Calculated properties

compound  space group  theory  result
orthorhombic CaPtSi₂  Cmcm  r2SCAN  partial DOS of Ca 3d states at EF per eV and Ca atom 0.30; partial DOS of Pt 5d states at EF per eV and Pt atom 0.26; partial DOS of Si 3p states at EF per eV and Si atom 0.33
LiPaN2  I41/amd  r²SCAN shifted to the HSE06 gap  index of refraction at 589 nm for light polarized perpendicular to the c-axis 2.73; RI at 589 nm (along c) 2.80